Within r²SCAN, BaCrO4 (Cmcm) is found to have a second-order elastic constant C11 of 85.7 GPa, a second-order elastic constant C12 of 20.8 GPa, a second-order elastic constant C13 of 8.8 GPa, a second-order elastic constant C22 of 124 GPa, a second-order elastic constant C23 of 19.1 GPa and a second-order elastic constant C33 of 96.5 GPa.
Al3 N1 Zr5 (P6₃/mcm, #193) was studied in r²SCAN, where its a equals 8.219 Å and its length of lattice vector c equals 5.654 Å.
Ba1 La1 Pd2 Sn4 (Amm2, #38) was studied in r²SCAN, where its small-sphere absorption in water over the 400–700 nm range equals 19 μm²/μm³ and its small-sphere absorption in water over the 700–1350 nm range equals 8.2 μm²/μm³.
F3 O4 P1 Sn3 (R3, #146) was studied in r²SCAN (remark: signs depend on the cell's orientation), where its piezo coefficient d11 equals 10.0 pC/N, its piezo coefficient d14 equals 0.0 pC/N, its piezo coefficient d15 equals -74.1 pC/N, its piezo coefficient d22 equals -11.1 pC/N, its piezo coefficient d31 equals -2.6 pC/N and its piezo coefficient d33 equals -16.8 pC/N.
Within MACE-MPA-0 (machine-learned potential), Ga1 Pt1 Ti1 (P6₃/mmc, #194) is found to have a volume per atom of 15 Å3/atom.
Within r²SCAN, Bi6 O16 Ti1 V2 (C2, #5) (remark: without LO-TO splitting) is found to have a highest-frequency Γ mode without LO–TO splitting of 906 1/cm.
A Vac_B center in B1 Se3 Tl3 (P2₁/m, #11) (in the growth that favours it most) was studied in r2SCAN+rVV10 with HSE06 band edges (remark: further charges may be stable), where its formation energy at the VBM for charge state +1 equals 0.47 eV, its formation energy at the VBM for charge state -1 equals 1.11 eV and its formation energy at the VBM for charge state -3 equals 2.36 eV.
Within r²SCAN, Mg4 Rh1 Sn2 (Cmmm, #65) is found to have a small-sphere absorption in water over the 400–700 nm range of 15 μm²/μm³ and a small-sphere absorption in water over the 700–1350 nm range of 5.5 μm²/μm³.